Computed values

Crystal & Space group & Theory & Result \\
\hline
BaCa₂LaNi & P4/mmm & DFT (r2SCAN) & mean atoms-in-molecules (AIM) charge on Ba 0.51 e; mean atoms-in-molecules (AIM) charge on Ca 1.11 e; mean atoms-in-molecules (AIM) charge on La 0.11 e; mean atoms-in-molecules (AIM) charge on Ni -2.63 e \\
Y₃Mn₄Ge₄ & Immm & DFT (r2SCAN) & mean atoms-in-molecules (AIM) charge on Y 1.62 e; mean atoms-in-molecules (AIM) charge on Mn 0.27 e; mean atoms-in-molecules (AIM) charge on Ge -1.49 e \\
RuSi & Immm & DFT (r2SCAN) & mean atoms-in-molecules (AIM) charge on Ru -0.64 e; mean atoms-in-molecules (AIM) charge on Si 0.64 e \\
CrCoRuSi & F4̄3m & DFT (r2SCAN) & mean atoms-in-molecules (AIM) charge on Cr 0.87 e; mean atoms-in-molecules (AIM) charge on Co -0.17 e; mean atoms-in-molecules (AIM) charge on Ru -0.98 e; mean atoms-in-molecules (AIM) charge on Si 0.28 e \\
Na2PaPuTe4 & P2/m & r²SCAN+rVV10 & mean atoms-in-molecules (AIM) charge on Na 0.85 e; mean atoms-in-molecules (AIM) charge on Pa 1.84 e; mean atoms-in-molecules (AIM) charge on Pu 1.49 e; mean atoms-in-molecules (AIM) charge on Te -1.26 e \\
AgAl₅ & Pmmm & DFT (r2SCAN) & mean atoms-in-molecules (AIM) charge on Ag -0.90 e; mean atoms-in-molecules (AIM) charge on Al 0.18 e \\
Cs₃Cm(PO₄)₂ & P3̄m1 & DFT (r2SCAN) & mean atoms-in-molecules (AIM) charge on Cs 0.87 e; mean net atomic charge of curium from Bader analysis 2.26 e; mean atoms-in-molecules (AIM) charge on P 3.85 e; mean atoms-in-molecules (AIM) charge on O -1.57 e \\
Cs2KLuF6 & I4/m & DFT (r2SCAN) & mean atoms-in-molecules (AIM) charge on Cs 0.92 e; mean atoms-in-molecules (AIM) charge on K 0.89 e; mean atoms-in-molecules (AIM) charge on Lu 2.32 e; mean atoms-in-molecules (AIM) charge on F -0.84 e \\
Ti₈MnGa₂ & Immm & DFT (r2SCAN) & mean atoms-in-molecules (AIM) charge on Ti 0.74 e; mean atoms-in-molecules (AIM) charge on Mn -2.20 e; mean atoms-in-molecules (AIM) charge on Ga -1.85 e \\
HfRhPt2 & P4/mmm & DFT (r2SCAN) & mean atoms-in-molecules (AIM) charge on Hf 1.93 e; mean atoms-in-molecules (AIM) charge on Rh -0.38 e; mean atoms-in-molecules (AIM) charge on Pt -0.77 e \\
CaGaGe & Imm2 & DFT (r2SCAN) & mean atoms-in-molecules (AIM) charge on Ca 1.37 e; mean atoms-in-molecules (AIM) charge on Ga -0.27 e; mean atoms-in-molecules (AIM) charge on Ge -1.10 e \\
ScPdSn4 & I4/mcm & DFT (r2SCAN) & mean atoms-in-molecules (AIM) charge on Sc 1.45 e; mean atoms-in-molecules (AIM) charge on Pd -0.76 e; mean atoms-in-molecules (AIM) charge on Sn -0.17 e \\
La₈PtAu₂ & C2/m & DFT (r2SCAN) & mean atoms-in-molecules (AIM) charge on La 0.82 e; mean atoms-in-molecules (AIM) charge on Pt -2.34 e; mean atoms-in-molecules (AIM) charge on Au -2.10 e \\
LaZn₂Ge₂ & I4/mmm & DFT (r2SCAN) & mean atoms-in-molecules (AIM) charge on La 1.55 e; mean atoms-in-molecules (AIM) charge on Zn -0.11 e; mean atoms-in-molecules (AIM) charge on Ge -0.66 e \\
ErFe₃(BO₃)₄ & R32 & r²SCAN+U & mean atoms-in-molecules (AIM) charge on Er 2.30 e; mean atoms-in-molecules (AIM) charge on Fe 2.02 e; mean atoms-in-molecules (AIM) charge on B 2.42 e; mean atoms-in-molecules (AIM) charge on O -1.51 e \\
Sr₂Ni₃P₃ & Immm & DFT (r2SCAN) & mean atoms-in-molecules (AIM) charge on Sr 1.37 e; mean atoms-in-molecules (AIM) charge on Ni -0.05 e; mean atoms-in-molecules (AIM) charge on P -0.86 e \\
Ca₂PdPt₄Sb₃ & P4̄m2 & DFT (r2SCAN) & mean atoms-in-molecules (AIM) charge on Ca 1.48 e; mean atoms-in-molecules (AIM) charge on Pd -0.26 e; mean atoms-in-molecules (AIM) charge on Pt -0.97 e; mean atoms-in-molecules (AIM) charge on Sb 0.40 e \\
TlTmTe2 & R-3m & r²SCAN+rVV10 & mean atoms-in-molecules (AIM) charge on Tl 0.50 e; mean atoms-in-molecules (AIM) charge on Tm 1.79 e; mean atoms-in-molecules (AIM) charge on Te -1.14 e \\
VRhAs & P6̄2m & DFT (r2SCAN) & mean atoms-in-molecules (AIM) charge on V 1.17 e; mean atoms-in-molecules (AIM) charge on Rh -0.56 e; mean atoms-in-molecules (AIM) charge on As -0.61 e \\
Ca₂Ag₃Ge & Fmmm & DFT (r2SCAN) & mean atoms-in-molecules (AIM) charge on Ca 1.42 e; mean atoms-in-molecules (AIM) charge on Ag -0.67 e; mean atoms-in-molecules (AIM) charge on Ge -0.84 e \\
V₆Zn₂C & P6̄2m & DFT (r2SCAN) & mean atoms-in-molecules (AIM) charge on V 0.63 e; mean atoms-in-molecules (AIM) charge on Zn -0.95 e; mean atoms-in-molecules (AIM) charge on C -1.89 e \\
TiRh2 & Pnma & DFT (r2SCAN) & mean atoms-in-molecules (AIM) charge on Ti 1.53 e; mean atoms-in-molecules (AIM) charge on Rh -0.77 e \\
Na₃As & P6₃cm & DFT (r2SCAN) & mean atoms-in-molecules (AIM) charge on Na 0.77 e; mean atoms-in-molecules (AIM) charge on As -2.32 e \\
C₁₁H₉ClN₂ & P1̄ & r²SCAN+rVV10 & mean atoms-in-molecules (AIM) charge on C 0.18 e; mean atoms-in-molecules (AIM) charge on H 0.11 e; mean atoms-in-molecules (AIM) charge on N -1.33 e; mean atoms-in-molecules (AIM) charge on Cl -0.27 e \\